{"compound": "(100) Ga2TiZr2 surface", "space_group": "No. 127", "system": "slab thickness = 7.0 Å", "method": "PBEsol+DMFT", "maximum PM-phase persistent d-shell moment [μB]": 0.676, "largest instantaneous d-shell magnetic moment [μB]": 1.735, "effective mass enhancement": 1.251}
{"compound": "AgCrPd14", "space_group": "No. 123", "method": "PBEsol+DMFT", "maximum PM-phase persistent d-shell moment [μB]": 4.207, "largest instantaneous d-shell magnetic moment [μB]": 4.317}
{"compound": "Cr4InNiSe8", "space_group": "No. 216", "system": "+1.5% [001] uniaxial strain", "method": "PBEsol+DMFT", "maximum PM-phase persistent d-shell moment [μB]": 3.253, "largest instantaneous d-shell magnetic moment [μB]": 3.467}
{"compound": "CuLa2O4", "space_group": "No. 64", "system": "ε_biax = -3% in the (001) plane", "method": "PBEsol+DMFT", "maximum PM-phase persistent d-shell moment [μB]": 0.800, "largest instantaneous d-shell magnetic moment [μB]": 0.922}
{"compound": "Co4Fe3Ga", "space_group": "No. 123", "method": "PBEsol+DMFT", "maximum PM-phase persistent d-shell moment [μB]": 2.453, "largest instantaneous d-shell magnetic moment [μB]": 2.704}
{"compound": "Cu3AlNi2", "space_group": "P3m1", "method": "PBEsol+DMFT", "maximum PM-phase persistent d-shell moment [μB]": 0.279, "largest instantaneous d-shell magnetic moment [μB]": 1.021, "effective mass enhancement": 1.687}
{"compound": "stannite-type Cu2MnS4Sn", "system": "ε_biax = +1.5% in the (110) plane", "method": "PBEsol+DMFT", "maximum PM-phase persistent d-shell moment [μB]": 4.481, "largest instantaneous d-shell magnetic moment [μB]": 4.527}
{"compound": "TiCo2In", "space_group": "Fm-3m", "system": "on the lattice of HfCo2In", "method": "PBEsol+DMFT", "maximum PM-phase persistent d-shell moment [μB]": 0.576, "largest instantaneous d-shell magnetic moment [μB]": 1.603, "effective mass enhancement": 2.244}
{"compound": "La2N2Ni", "space_group": "No. 139", "method": "PBEsol+DMFT", "maximum PM-phase persistent d-shell moment [μB]": 0.041, "largest instantaneous d-shell magnetic moment [μB]": 0.870}
{"compound": "C8Si6TaV", "space_group": "No. 6", "system": "+3% [100] uniaxial strain", "method": "PBEsol+DMFT", "maximum PM-phase persistent d-shell moment [μB]": 0.415, "largest instantaneous d-shell magnetic moment [μB]": 1.736, "effective mass enhancement": 1.203}
{"compound": "YNi2TaO6", "space_group": "R3", "method": "PBEsol+DMFT", "maximum PM-phase persistent d-shell moment [μB]": 1.874, "largest instantaneous d-shell magnetic moment [μB]": 1.915}
{"compound": "NaLiMn2Cl6", "space_group": "R3", "method": "PBEsol+DMFT", "maximum PM-phase persistent d-shell moment [μB]": 4.863, "largest instantaneous d-shell magnetic moment [μB]": 4.876}